Calculated properties

crystal, symmetry, theory, result
Ta3W2Mo, Cmm2, r²SCAN, cell volume 201.5 Å³; number of atoms in the cell 12
SrPb4Se5, P4/mmm, r²SCAN+rVV10, cell volume 584.8 Å³; number of formula units Z 2; volume per atom 29.24 Å³
MgMnO2, C2/m, rigid-ion Morse (force field), cell volume 81.69 Å³; number of formula units Z 2
Ba4Zr3PbO12, Im-3m, MACE-MPA-0 (machine-learned potential), cell volume (40 atoms) 626.5 Å³; volume per atom 15.66 Å³
Ca2AuZn2, Immm, PET-OMat-S (machine-learned potential), cell volume (Z = 2) 230.7 Å³; volume per atom 23.07 Å³
Ag3Al5, Fmm2, EAM (force field), cell volume (Z = 4) 533.6 Å³
NiFe, P-6m2, MEAM (force field), cell volume 22.92 Å³; number of atoms in the cell 2; volume per atom 11.46 Å³
Sc5Ga3, P63/mcm, HSE, cell volume (Z = 2) 339.2 Å³
AgSe, R-3m, r²SCAN, "cell volume (hexagonal axes, 12 atoms) 302.0 Å³"
YTaB4, P6/mmm, GGA-PBEsol, cell volume 60.87 Å³; number of formula units Z 1; volume per atom 10.15 Å³
In2Al2N3Sb, R3m, PET-OMat-S (machine-learned potential), cell volume (hexagonal axes) 406.4 Å³; number of formula units Z 3
HfTiCN, R3m, PET-MAD-S 1.6 (machine-learned potential), "cell volume (hexagonal axes, 12 atoms) 131.9 Å³; volume per atom 10.99 Å³"
Pb3CaO4, Cmmm, GGA-PBEsol, cell volume 263.4 Å³; number of formula units Z 2
TlPbSCl, Cmcm, r²SCAN+rVV10, cell volume 445.8 Å³; number of formula units Z 4
Fe2AsP3, Pm, r²SCAN+rVV10, cell volume 78.48 Å³; number of formula units Z 1
Zn3S2Se, Imm2, LDA, cell volume 233.2 Å³; number of formula units Z 2
TaVMo2P4, Pmm2, GGA-PBEsol, cell volume (Z = 1) 113.5 Å³; volume per atom 14.19 Å³
La3PdPt2Sn3, P-62m, r²SCAN, cell volume 215.8 Å³; number of formula units Z 1
CaZrSO6, P312, BEEF-vdW, cell volume (9 atoms) 112.7 Å³
CoSi, Fm-3m, GGA-PBEsol, cell volume (Z = 4) 97.99 Å³; volume per atom 12.25 Å³
WSTe, R3m, PBE+D3(BJ), cell volume (hexagonal axes) 183.1 Å³; number of formula units Z 3
face-centered cubic Au, -, revPBE, cell volume 74.24 Å³; number of atoms in the cell 4
CaHg2As2, I4/mmm, PET-OMat-S (machine-learned potential), cell volume 278.4 Å³; number of formula units Z 2
Ag7Zn7Fe3GaO3F27, P3, r²SCAN, cell volume (48 atoms) 599.0 Å³